crystal	space group	system	functional	result
D03 Cu₃Sn	-	(110) surface plane, outermost layer Cu₃Sn, subsurface Cu₃Sn	r²SCAN	displacement of surface copper atoms away from the middle of the slab -0.22 Å; displacement of surface tin atoms away from the middle of the slab 0.52 Å
In₂BiAs	I4̄2d	(001) surface plane, outermost layer a half layer of In, subsurface BiAs	r²SCAN+rVV10	displacement of surface indium atoms away from the middle of the slab -1.34 Å
hexagonal GeSb2Te4	R-3m	(10-110) surface, ending in Te over Sb	r²SCAN+rVV10	displacement of surface tellurium atoms away from the middle of the slab -0.08 Å
CaLa₂O₄	Pnma	(001) surface plane, outermost layer O, subsurface O and Ca	r²SCAN	displacement of surface oxygen atoms away from the middle of the slab -0.32 Å
NaInI₄	P2₁/c	(103̄) surface plane, outermost layer Na₀.₅I (out of NaInI₄), subsurface Na₀.₅InI₃ (out of NaInI₄) and NaInI₄	r²SCAN+rVV10	displacement of surface sodium atoms away from the middle of the slab -0.31 Å
Nd₂Ni₂Al	Immm	(011) surface plane, outermost layer Nd, subsurface Ni	r²SCAN	displacement of surface neodymium atoms away from the middle of the slab 0.12 Å
RbMnP2O7	P21/c	(001) surface, ending in half a plane of O over O, Rb, P, PO, O, Mn2O6, O, PO, P, Rb, O and 2 O	r²SCAN+U	displacement of surface oxygen atoms away from the middle of the slab -0.04 Å
Mg₂TiRh₅B₂	P4/mbm	(100) surface plane, outermost layer Rh, subsurface Mg	r²SCAN	displacement of surface rhodium atoms away from the middle of the slab -0.23 Å